We ran r²SCAN on HgAl2S4 (P-42m) and found that its unit cell volume is 158.6 Å³ and its number of formula units Z is 1. When Sr4Cu3In (#25) is calculated with r²SCAN, the volume of the unit cell is 243.1 Å³ and the number of atoms in the cell is 8. We ran BEEF-vdW on LaRhGa (#189) and found that its unit cell volume (Z = 3) is 193.9 Å³. We ran r²SCAN on Y5In2As (#40) and found that its volume of the conventional unit cell is 887.0 Å³ and its number of atoms in the cell is 32. When KInS (Cmcm) is calculated with HSE, the unit cell volume is 361.0 Å³, the number of atoms in the cell is 12 and the volume per atom is 30.08 Å³. We ran PBE+U on RbFeTa2O7 (Pmc21) and found that its unit cell volume is 304.5 Å³ and its number of atoms in the cell is 22. When Y3NTe3 (#189) is calculated with PET-OMat-S (machine-learned potential), the volume of the conventional unit cell is 198.9 Å³, the number of atoms in the cell is 7 and the volume per atom is 28.41 Å³. When FeNiPt2 (#139) is calculated with r²SCAN, the unit-cell volume is 108.1 Å³, the number of formula units Z is 2 and the volume per atom is 13.51 Å³.